DFT results

MnIn2Se3S (space group P1), at 600 kelvin by r²SCAN+rVV10 -> lattice contribution to the thermal conductivity along a within one grain of size 100 nm 1.2 W m⁻¹ K⁻¹, b-axis lattice thermal conductivity of a single 100 nm grain 1.2 W m⁻¹ K⁻¹, κL along c in a single 100 nm grain 1.6 W m⁻¹ K⁻¹
Zr2Ni2AlBi (space group I-42d), at 600 kelvin by r2SCAN meta-GGA -> lattice contribution to the thermal conductivity along a within one grain of size 100 nm 3.2 W m⁻¹ K⁻¹, b-axis lattice thermal conductivity of a single 100 nm grain 3.2 W m⁻¹ K⁻¹, κL along c in a single 100 nm grain 2.5 W m⁻¹ K⁻¹
lithium metasilicate (space group Cmc21), at 300 kelvin by r2SCAN meta-GGA -> lattice contribution to the thermal conductivity along a within one grain of size 100 nm 6.8 W m⁻¹ K⁻¹, b-axis lattice thermal conductivity of a single 100 nm grain 8.0 W m⁻¹ K⁻¹, κL along c in a single 100 nm grain 10 W m⁻¹ K⁻¹
Li3AuS2 (space group Ibam), at 300 kelvin by r2SCAN meta-GGA -> lattice contribution to the thermal conductivity along a within one grain of size 100 nm 2.0 W m⁻¹ K⁻¹, b-axis lattice thermal conductivity of a single 100 nm grain 1.7 W m⁻¹ K⁻¹, κL along c in a single 100 nm grain 2.4 W m⁻¹ K⁻¹